When monoclinic barium copper thorium selenide (Ba2Cu2ThSe5) (space group C2/m, monoclinic) is calculated with r2SCAN+rVV10, the volume of the unit cell is 526.0 Å³ and the number of atoms in the cell is 20.

We ran DFT (PBE) on tetragonal titanium tantalum oxide (TiTaO4) (space group P-4m2, tetragonal) and found that its cell volume (6 atoms) is 63.14 Å³.

We ran DFT (r2SCAN) on Cu5AlTe4 (space group P-42m) and found that its unit cell volume is 224.5 Å³ and its number of atoms in the cell is 10.

We ran DFT (PBEsol) on trigonal PtAlNi intermetallic (space group P3m1, trigonal) and found that its unit cell volume (6 atoms) is 79.21 Å³.

We ran DFT (r2SCAN) on tetragonal Mn4Co3Ni intermetallic (space group P4/mmm, tetragonal) and found that its unit cell volume (8 atoms) is 93.64 Å³.

When monoclinic silver mercury vanadium oxide (AgHgVO4) (space group C2, monoclinic) is calculated with r2SCAN+rVV10, the unit cell volume (Z = 4) is 388.1 Å³.

We ran HSE12 on orthorhombic Sn6SiGe3 (space group Imm2, orthorhombic) and found that its cell volume is 587.9 Å³, its number of formula units Z is 2 and its volume per atom is 29.40 Å³.

When tetragonal lead tin sulfide (PbSnS2) (space group P4/mmm, tetragonal) is calculated with HSEsol, the unit cell volume (4 atoms) is 98.79 Å³.

We ran DFT (r2SCAN) on ScRu4Si3 (space group I4/mmm) and found that its cell volume is 210.1 Å³ and its number of atoms in the cell is 16.

When orthorhombic cesium copper vanadium sulfide (Cs2CuVS4) (space group Fddd, orthorhombic) is calculated with r2SCAN+rVV10, the unit cell volume is 1828 Å³, the number of atoms in the cell is 64 and the volume per atom is 28.57 Å³.

We ran r2SCANh+SOC on monoclinic GaIn4BAs6 (space group Cm, monoclinic) and found that its unit-cell volume (24 atoms) is 588.7 Å³.

When Li5Sn (space group P6/mmm) is calculated with DFT (PBE), the unit-cell volume (6 atoms) is 108.8 Å³.

We ran CHGNet 0.3.0 (machine-learned potential) on cubic Cu (copper) (space group Fd-3m, cubic) and found that its volume of the conventional unit cell is 298.9 Å³ and its number of atoms in the cell is 24.

When orthorhombic hafnium palladium telluride (Hf7Pd35Te12) (space group Cmmm, orthorhombic) is calculated with DFT (r2SCAN), the volume of the unit cell is 2138 Å³, the number of atoms in the cell is 108 and the volume per atom is 19.80 Å³.

When cubic Mg32GeC15 (space group Im-3m, cubic) is calculated with r2SCANh, the unit cell volume is 1315 Å³ and the number of formula units Z is 2.

When hexagonal Ta4Ni3 intermetallic (space group P6/mmm, hexagonal) is calculated with DFT (LDA), the unit cell volume is 98.28 Å³, the number of atoms in the cell is 7 and the volume per atom is 14.04 Å³.

When trigonal Al2PAs (space group P3m1, trigonal) is calculated with DFT (PBE), the unit-cell volume is 88.52 Å³, the number of formula units Z is 1 and the volume per atom is 22.13 Å³.

When cubic lithium palladium hydride (LiPd3H4) (space group Pm-3m, cubic) is calculated with DFT (r2SCAN), the conventional cell volume (Z = 1) is 65.84 Å³.

We ran r2SCAN+U on tetragonal rubidium chromium fluoride (Rb2CrF5) (space group P4/mmm, tetragonal) and found that its unit-cell volume is 150.2 Å³, its number of atoms in the cell is 8 and its volume per atom is 18.77 Å³.

We ran MACE-MPA-0 (machine-learned potential) on Sc4GeO8 (space group C2/m) and found that its cell volume is 320.4 Å³, its number of atoms in the cell is 26 and its volume per atom is 12.32 Å³.

When orthorhombic CaLa3MgAlO8 (space group Amm2, orthorhombic) is calculated with hybrid DFT (HSE06), the volume of the unit cell is 357.6 Å³ and the number of atoms in the cell is 28.

When hexagonal magnesium copper silicide (MgCu2Si) (space group P63/mmc, hexagonal) is calculated with DFT (r2SCAN), the volume of the unit cell is 113.4 Å³ and the number of atoms in the cell is 8.

We ran PET-OMAD-S (machine-learned potential) on AgAlTe2 (space group I-42d) and found that its volume of the unit cell is 480.3 Å³ and its number of formula units Z is 4.

When rhombohedral ordered Zn0.4Cd0.6Se0.6Te0.4 (space group R3m, rhombohedral) is calculated with Stillinger-Weber (force field), the unit cell volume (hexagonal axes, 30 atoms) is 835.0 Å³.

We ran MACE-MPA-0 (machine-learned potential) on monoclinic Bi2Sn2O7 (bismuth stannate) (space group C2/m, monoclinic) and found that its cell volume is 390.5 Å³, its number of atoms in the cell is 22 and its volume per atom is 17.75 Å³.

We ran PBE+U on orthorhombic Eu2Zn5In intermetallic (space group Cmcm, orthorhombic) and found that its unit cell volume is 726.1 Å³ and its number of atoms in the cell is 32.

We ran DFT (r2SCAN) on Cr5S4 (space group I4/m) (remark: not the ground state; doubtful) and found that its volume of the unit cell (18 atoms) is 319.1 Å³.

When trigonal calcium gold selenide (CaAu2Se2) (space group P-3m1, trigonal) is calculated with DFT (PBEsol), the conventional cell volume (5 atoms) is 117.1 Å³.

We ran MACE-MPA-0 (machine-learned potential) on CsNa2P (space group Fm-3m) and found that its conventional cell volume is 432.5 Å³ and its number of formula units Z is 4.

When monoclinic ordered Mg0.25Cd0.25Zn0.5S (space group Pc, monoclinic) is calculated with DFT (r2SCAN), the unit cell volume (16 atoms) is 347.0 Å³ and the volume per atom is 21.69 Å³.

When YAg2BiSe4 (space group P3m1) is calculated with r2SCAN+rVV10, the unit-cell volume is 212.9 Å³ and the number of atoms in the cell is 8.

When monoclinic CsHTe3 (space group P21, monoclinic) is calculated with DFT (PBEsol), the cell volume (10 atoms) is 370.3 Å³.